Calculated properties

At the GGA-PBEsol level, Pd2Pt2NiCu3 in P4/mmm, no. 123 (2 + 2 superlattice) shows a formation energy from the elements of -0.09 eV/atom.

At the r2SCAN+rVV10 level, La2MgCBi in P4/mmm, no. 123 shows a formation energy from the elements of -0.57 eV/atom.

At the r2SCAN+rVV10 level, Lu4Zr3O10SCl2 in Pm, no. 6 shows a formation energy from the elements of -3.60 eV/atom.

According to r²SCAN, Gd2HfO5 in Cmcm, no. 63 has a formation energy from the elements of -3.75 eV/atom.

According to r²SCAN, KLi2Al3Si2O10 in C2 has a formation energy from the elements of -2.95 eV/atom.